DFT results

Pd9CdIn2 (P-3m1) by DFT-r2SCAN -> unit cell volume (Z = 1) 191.5 Å³, volume per atom 15.95 Å³
lutetium bismuth oxide (LuBiO4) (P2/c, no. 13) by PET-MAD-S 1.6 (machine-learned potential) (remark: doubtful) -> unit cell volume (12 atoms) 150.6 Å³
LiHgO (R-3m) by DFT-r2SCAN -> unit cell volume (hexagonal axes, 18 atoms) 268.7 Å³, volume per atom 14.93 Å³
Ge2Sb2Te5 (Cm) by DFT-PBE -> unit cell volume (18 atoms) 579.1 Å³
vanadium gallium nitride (V3GaN) (Cmcm, no. 63) by DFT-HSE06 -> unit cell volume (Z = 4) 231.2 Å³
TiGeNbTe4 (P21/c) by r2SCAN+rVV10 -> unit cell volume (28 atoms) 739.5 Å³
KLi2PS4 (I-42m, no. 121) by DFT-r2SCAN -> unit cell volume (16 atoms) 342.9 Å³, volume per atom 21.43 Å³
tin silicide (Sn7Si5) (Pm, no. 6) by GFN1-xTB (tight binding) -> unit cell volume 334.0 Å³, number of formula units Z 1, volume per atom 27.83 Å³
terbium indium fluoride (TbInF4) (Pmc2_1, no. 26) by DFT-r2SCAN -> unit cell volume 193.8 Å³, number of formula units Z 2
intermetallic ScZrPd6 (P4/mmm, no. 123) by DFT-r2SCAN -> unit cell volume 126.5 Å³, number of formula units Z 1
calcium rhodium gallium germanide (CaRh2GaGe) (I4mm, no. 107) by DFT-PBEsol -> unit cell volume 176.6 Å³, number of atoms in the cell 10
defect stannite ZnGa2Se4 (I-42m, no. 121) by DFT-r2SCAN -> unit cell volume (Z = 2) 336.4 Å³
intermetallic Ag4Zn2Ga5 (C2/m, no. 12) by MACE-MPA-0 (machine-learned potential) -> unit cell volume 383.4 Å³, number of formula units Z 2
intermetallic Ru2Ni3Pt5Pd2 (Imm2, no. 44) by DFT-HSE06 (remark: doubtful: the cells may be in different spin or electronic states, so their differences needn't come from the stated change) -> unit cell volume (Z = 2) 341.4 Å³
NbTi5C3N3 (P4mm, no. 99) by r2SCAN+SOC -> unit cell volume 120.3 Å³, number of formula units Z 1
Sr2Ca2Cd2As2SbP (Cm, no. 8) by DFT-r2SCAN -> unit cell volume (20 atoms) 554.0 Å³
nickel gallium germanide (NiGaGe) (P4/nmm, no. 129) by DFT-r2SCAN -> unit cell volume 86.68 Å³, number of formula units Z 2
intermetallic Re2CoGa (Fm-3m, no. 225) by MACE-MPA-0 (machine-learned potential) -> unit cell volume (Z = 4) 218.1 Å³
LaAl4C3N (Cm, no. 8) by DFT-r2SCAN -> unit cell volume 224.8 Å³, number of formula units Z 2
Rb2KI3 (P-3m1) by PET-MAD-S 1.6 (machine-learned potential) -> unit cell volume (Z = 1) 290.6 Å³
Ag2ZnSiSSe3 (Cm, no. 8) by DFT-HSE06 -> unit cell volume (Z = 2) 376.6 Å³, volume per atom 23.54 Å³
indium gallium aluminum nitride (InGa2Al2N5) (Imm2, no. 44) by DFT-HSE06 -> unit cell volume 233.2 Å³, number of formula units Z 2, volume per atom 11.66 Å³
TiSiO4 (F222, no. 22) by SevenNet-0+D3(BJ) (machine-learned potential) -> unit cell volume 799.6 Å³, number of atoms in the cell 48, volume per atom 16.66 Å³
thallium manganese vanadium selenide (TlMnVSe3) (Cmcm, no. 63) by DFT-r2SCAN -> unit cell volume 563.5 Å³, number of atoms in the cell 24